| crystal | space group | method | AFM–PM transition temperature TN [K] | T_MFA [K] | Curie–Weiss temperature [K] | spin-wave bandwidth [meV] | spin-wave velocity along the fastest direction [km s⁻¹] |
|---|---|---|---|---|---|---|---|
| CrSnF₅ | Immm | r2SCAN+U | 9.0 | 63 | -64 | 11 | 6.4 |